Computed values

At the HSE06 hybrid DFT level, Ti4VMo in Amm2 (remark: doubtful: the cell and its end members may not have kept one structure) shows an energy of mixing from V5Mo and Ti5Mo in the Cmmm structure of 90.44 meV/atom.